Calculated properties

| Formula | Space group | Case | Method | Remark | Electron effective mass [electron masses] |
|---|---|---|---|---|---|
| ordered In0.5Al1.5S0.5Te2.5 | Cm | at 3 gigapascals | DFT-HSE06 | doubtful | 0.25 |
| alpha-quartz GeO2 | P3121 | uniaxially strained by -1% along [0001] | DFT-PBEsol | - | 0.40 |
| β-NaFeO2-type MgSiN2 | - | at 2 gigapascals | DFT-PBEsol | - | 0.36 |
| Cs2TlUCl8 | P2/m | - | r2SCAN+U | - | 40.00 |
| Cs2NaP | P63/mmc | - | DFT (LDA) | doubtful: it relaxed to a cell whose proportions differ from the given one's by over 8% | 0.18 |
| ordered Cs1.5Li0.5ThS3 | C2/m | - | r2SCAN+rVV10 | - | 0.72 |
| CHKN4O | P21/c | - | r2SCAN+rVV10 | - | 4.30 |
| Na3Y3NpS8 | R-3m | - | DFT-r2SCAN | - | 4.30 |
| Na4TlRh3O8 | R-3m | - | DFT-r2SCAN | - | 1.40 |
| CdPb3Zn4Se8 | P3m1 | in the CdHg3Zn4Se8 lattice | DFT-PBEsol | - | 0.48 |
| TaHTe2 | R3m | - | r2SCAN+rVV10 | - | 0.47 |
| CuAg3Hg2Si2S8 | P1 | at 1.5 gigapascals | BEEF-vdW | - | 0.19 |
| Ba2SrLu4O9 | R32 | - | DFT-r2SCAN | - | 0.52 |
| CaNb2O6 | C2/m | - | DFT (LDA) | - | 1.16 |
| cubic double perovskite Sr2InSbO6 | - | - | DFT-r2SCAN | - | 0.24 |
| Ca2HgC3N6 | C2/m | - | DFT-PBEsol | - | 1.32 |
| CsPbPdCl6 | C2 | - | r2SCAN+rVV10 | - | 14.00 |
| Fr3LaBi2O6 | P-3m1 | - | r2SCAN+rVV10 | - | 2.10 |
| C3BiH9 | P-1 | - | r2SCAN+rVV10 | - | 0.79 |
| ordered Mg0.75Zn0.25Te | Cm | - | DFT-HSE06 | - | 0.19 |
| RhSCl | P3m1 | - | r2SCAN+rVV10 | - | 1.40 |
| Li2Cr2O7·2H2O | Cc | - | DFT-r2SCAN | - | 19.00 |
| K4CrO4 | P-1 | - | r2SCAN+U | - | 1.10 |
| ZrS2Br2 | P-1 | - | r2SCAN+rVV10 | - | 3.90 |
| C14H14N4O6 | P-1 | at 3 gigapascals | DFT (LDA) | doubtful | 2.92 |
| NaSrBr2Cl | Cmcm | - | r2SCAN+rVV10 | - | 0.41 |
| Cs2Nb3O5Cl7 | C2/c | - | r2SCAN+rVV10 | - | 16.00 |
| C12H12N2O2 | C2/c | - | r2SCAN+rVV10 | - | 12.00 |
| C16H20O2S | P-1 | - | r2SCAN+rVV10 | - | 5.60 |
| Rb2H(BH4) | Imm2 | - | DFT-r2SCAN | - | 1.30 |
| AgAuGa2Te4 | I-4 | - | r2SCAN+rVV10 | - | 0.05 |
| C15H10Br2O | P-1 | - | r2SCAN+rVV10 | - | 3.80 |